First-principles data

| Crystal | Symmetry | Functional | Unit-cell volume [Å³] | Number of formula units Z |
|---|---|---|---|---|
| Nb8 Pd1 | I4/mmm | BEEF-vdW | 322.6 | 2 |